Task: estimate the HSE result for praseodymium on the cadmium site in Cs2CdSn3Se8 [P2_12_12_1, no. 19] (remark: further charges may be stable; 4f levels left out).
Answer: (−/+) CTL above the VBM 1.87 eV and (−/+) CTL below the CBM 0.14 eV

Q: What does r²SCAN+rVV10 with HSE06 band edges give for nitrogen on the tellurium site in Ag2Al2Te3S [C2, no. 5] (site 2a at 0 0.7 0, in the growth that favours it most)?
A: The formation energy (EF = Eg/2) is 2.45 eV.